Simulation summary

With r2SCAN+rVV10, we obtain for BaSn3Te4 (Cmmm, no. 65) a principal component of the electric field gradient at the barium site of -1.44 ×10²¹ V/m², a η of the EFG at Ba of 0.53, a Ba quadrupolar coupling magnitude of 8.21 MHz and a highest pure quadrupole resonance frequency of barium of 4.29 MHz. Calculations on YHfRh (C2/m, no. 12) with DFT-r2SCAN yield a principal component of the electric field gradient at the rhodium site of -12.4 ×10²¹ V/m² and a η of the EFG at Rh of 0.40. Calculations on Li2CdMnF6 (R3, no. 146) with r2SCAN+U yield a principal component of the electric field gradient at the cadmium site of 4.72 ×10²¹ V/m², a η of the EFG at Cd of 0.00, a principal component of the electric field gradient at the manganese site of 1.90 ×10²¹ V/m², a η of the EFG at Mn of 0.00, a Mn quadrupolar coupling magnitude of 15.2 MHz and a highest pure quadrupole resonance frequency of manganese of 4.56 MHz. Calculations on YbPtP (P-6m2) with DFT-r2SCAN yield a principal component of the electric field gradient at the phosphorus site of -3.39 ×10²¹ V/m² and a η of the EFG at P of 0.02. With DFT-r2SCAN, we obtain for Pt2InGe2 (C2/m, no. 12) a principal component of the electric field gradient at the indium site of -23.3 ×10²¹ V/m², a η of the EFG at In of 0.75, an In quadrupolar coupling magnitude of 434 MHz, a highest pure quadrupole resonance frequency of indium of 68.9 MHz, a principal component of the electric field gradient at the germanium site of 5.95 ×10²¹ V/m² and a η of the EFG at Ge of 0.65. With r2SCAN+rVV10, we obtain for NaCuUTe3 (Cmcm, no. 63) a principal component of the electric field gradient at the sodium site of -0.25 ×10²¹ V/m², a η of the EFG at Na of 0.03, a Na quadrupolar coupling magnitude of 0.631 MHz, a highest pure quadrupole resonance frequency of sodium of 0.315 MHz, a principal component of the electric field gradient at the copper site of -0.42 ×10²¹ V/m² and a η of the EFG at Cu of 0.46. With r2SCAN+rVV10, we obtain for La6AsP4 (Cmcm, no. 63) a principal component of the electric field gradient at the arsenic site of 6.16 ×10²¹ V/m², a η of the EFG at As of 0.66, an As quadrupolar coupling magnitude of 46.3 MHz and a highest pure quadrupole resonance frequency of arsenic of 24.8 MHz. Calculations on C8H15AlN4O8P2 (P-1, no. 2) with r2SCAN+rVV10 yield a principal component of the electric field gradient at the aluminum site of 0.56 ×10²¹ V/m², a η of the EFG at Al of 0.78, an Al quadrupolar coupling magnitude of 1.98 MHz and a highest pure quadrupole resonance frequency of aluminum of 0.543 MHz. With DFT-r2SCAN, we obtain for AgAlO2 (I-42d, no. 122) a principal component of the electric field gradient at the silver site of 7.80 ×10²¹ V/m², a η of the EFG at Ag of 0.00, a principal component of the electric field gradient at the aluminum site of -0.19 ×10²¹ V/m², a η of the EFG at Al of 0.00, an Al quadrupolar coupling magnitude of 0.672 MHz and a highest pure quadrupole resonance frequency of aluminum of 0.202 MHz. With r2SCAN+rVV10, we obtain for C5H4N4O (C2/c, no. 15) a principal component of the electric field gradient at the oxygen site of 25.8 ×10²¹ V/m², a η of the EFG at O of 0.57, an O quadrupolar coupling magnitude of 16.0 MHz and a highest pure quadrupole resonance frequency of oxygen of 4.54 MHz. Calculations on ZrMoMn4 (F-43m) with DFT-r2SCAN yield a principal component of the electric field gradient at the zirconium site of 2.48 ×10²¹ V/m², a η of the EFG at Zr of 0.63, a Zr quadrupolar coupling magnitude of 10.5 MHz, a highest pure quadrupole resonance frequency of zirconium of 2.96 MHz, a principal component of the electric field gradient at the molybdenum site of -1.24 ×10²¹ V/m² and a η of the EFG at Mo of 0.63. With DFT-r2SCAN, we obtain for Ni5RuRh6 (Cmmm, no. 65) a principal component of the electric field gradient at the ruthenium site of -0.61 ×10²¹ V/m², a η of the EFG at Ru of 0.78, a Ru quadrupolar coupling magnitude of 6.82 MHz and a highest pure quadrupole resonance frequency of ruthenium of 1.87 MHz. With r2SCAN+rVV10, we obtain for Ba2PdAuSb2 (P-6m2, no. 187) a principal component of the electric field gradient at the barium site of -3.37 ×10²¹ V/m², a η of the EFG at Ba of 0.00, a Ba quadrupolar coupling magnitude of 19.2 MHz, a highest pure quadrupole resonance frequency of barium of 9.60 MHz, a principal component of the electric field gradient at the palladium site of 5.88 ×10²¹ V/m² and a η of the EFG at Pd of 0.00. With DFT-r2SCAN, we obtain for Ta3WRu2 (Imma, no. 74) a principal component of the electric field gradient at the tungsten site of 5.24 ×10²¹ V/m² and a η of the EFG at W of 0.27. Calculations on Y5Ag4In (P4/mmm) with DFT-r2SCAN yield a principal component of the electric field gradient at the indium site of -7.33 ×10²¹ V/m², a η of the EFG at In of 0.00, an In quadrupolar coupling magnitude of 137 MHz and a highest pure quadrupole resonance frequency of indium of 22.8 MHz. With r2SCAN+U, we obtain for Li5Ni3Mn2O10 (P-1) a principal component of the electric field gradient at the manganese site of -2.05 ×10²¹ V/m², a η of the EFG at Mn of 0.47, a Mn quadrupolar coupling magnitude of 16.4 MHz and a highest pure quadrupole resonance frequency of manganese of 4.73 MHz. Calculations on Sr3P2F (C2/c, no. 15) with r2SCAN+rVV10 yield a principal component of the electric field gradient at the fluorine site of 1.89 ×10²¹ V/m² and a η of the EFG at F of 0.60. With DFT-r2SCAN, we obtain for Sr2PtO4 (I41/acd) a principal component of the electric field gradient at the strontium site of 7.44 ×10²¹ V/m², a η of the EFG at Sr of 0.76, a Sr quadrupolar coupling magnitude of 54.8 MHz and a highest pure quadrupole resonance frequency of strontium of 8.69 MHz. With DFT-r2SCAN, we obtain for LaAu (Pnma, no. 62) a principal component of the electric field gradient at the lanthanum site of 9.18 ×10²¹ V/m², a La quadrupolar coupling magnitude of 45.7 MHz and a highest pure quadrupole resonance frequency of lanthanum of 9.78 MHz. Calculations on Hf2CP (R-3m, no. 166) with DFT-r2SCAN yield a principal component of the electric field gradient at the hafnium site of 2.43 ×10²¹ V/m², a η of the EFG at Hf of 0.00, a Hf quadrupolar coupling magnitude of 198 MHz, a highest pure quadrupole resonance frequency of hafnium of 42.3 MHz, a principal component of the electric field gradient at the carbon site of -0.04 ×10²¹ V/m² and a principal component of the electric field gradient at the phosphorus site of -0.18 ×10²¹ V/m². Calculations on Li15Ge4 (I-43d) with DFT-r2SCAN yield a principal component of the electric field gradient at the germanium site of -0.71 ×10²¹ V/m², a η of the EFG at Ge of 0.00, a Ge quadrupolar coupling magnitude of 3.37 MHz and a highest pure quadrupole resonance frequency of germanium of 0.561 MHz. Calculations on Hf4CuN2 (Cmcm, no. 63) with DFT-r2SCAN yield a principal component of the electric field gradient at the copper site of 3.36 ×10²¹ V/m², a η of the EFG at Cu of 0.69, a Cu quadrupolar coupling magnitude of 17.9 MHz, a highest pure quadrupole resonance frequency of copper of 9.62 MHz, a principal component of the electric field gradient at the nitrogen site of 0.49 ×10²¹ V/m² and a η of the EFG at N of 0.93. With r2SCAN+rVV10, we obtain for BaAg2SbCl8 (P-1) a principal component of the electric field gradient at the antimony site of 4.01 ×10²¹ V/m², a η of the EFG at Sb of 0.48, a Sb quadrupolar coupling magnitude of 52.7 MHz and a highest pure quadrupole resonance frequency of antimony of 15.2 MHz. Calculations on K3VO2(SO4)2 (P2_1, no. 4) with DFT-r2SCAN yield a principal component of the electric field gradient at the vanadium site of -6.56 ×10²¹ V/m², a η of the EFG at V of 0.23, a V quadrupolar coupling magnitude of 8.25 MHz and a highest pure quadrupole resonance frequency of vanadium of 1.76 MHz.